Computed values

| formula | space group | case | method | (V − V$_{0}$)/V$_{0}$ [%] |
|---|---|---|---|---|
| CdCuMgSe$_{4}$Zn | #82 | at 6 GPa | r2SCAN meta-GGA | -8.248 |
| intermetallic Hf$_{6}$CoGa$_{2}$ | #189 | at 16 GPa | r2SCAN meta-GGA | -9.780 |